V2NbAs3 in Pmc2_1 by r²SCAN -> (ρλ)_max (worst transport axis) 145 ×10⁻¹⁶ Ω m²